Calculated properties

We ran r2SCAN+rVV10 on C16H40CuN14 in I4/m and found that its shear modulus is 2.5 GPa, its Young's modulus is 6.9 GPa, its Poisson ratio is 0.40, its density is 1.33 g/cm³, its hydrostatic bulk modulus is 11.7 GPa and its universal anisotropy index is 1.9. When Sr3GeSe4 in Pmm2, #25 is calculated with r2SCAN+rVV10, the shear modulus is 26.4 GPa, the Young's modulus is 66.4 GPa, the Poisson ratio is 0.26, the density is 4.66 g/cm³, the hydrostatic bulk modulus is 45.6 GPa and the universal anisotropy index is 1.1. We ran r2SCAN+rVV10 on UO3 in P-3m1, #164 and found that its shear modulus is 33.6 GPa and its Young's modulus is 83.9 GPa. When Pt8Al2Sb in C2/m, #12 is calculated with DFT-r2SCAN, the shear modulus is 42.4 GPa, the Young's modulus is 118 GPa, the Poisson ratio is 0.39, the density is 16.7 g/cm³, the hydrostatic bulk modulus is 172 GPa and the universal anisotropy index is 2.7.